First-principles data

r²SCAN with independent particles and HSE06's gap, at long wavelengths gives CdP$_{2}$Sr$_{2}$ in #36 a long-wavelength birefringence in the independent-particle approximation of 0.031 and an independent-particle refractive index in the long-wavelength limit of 2.83.